Computed values

We ran DFT (r2SCAN) on Y₄Sc₃S₈ (C2/m) and found that its C44 is 42.7 GPa, its C55 is 41.2 GPa, its C66 is 40.2 GPa, its C15 is -0.7 GPa, its C25 is 0.0 GPa and its C35 is 0.2 GPa.

When a neutral Ge antisite on the Sc site (next to 6 Ga and 1 Ge) in Sc₄Ga₃Ge (Pmm2) (32-atom host supercell) is calculated with DFT (r2SCAN), the average outward relaxation of the first-neighbor shell around the defect is 0.059 Å and the maximum host-atom displacement is 0.130 Å.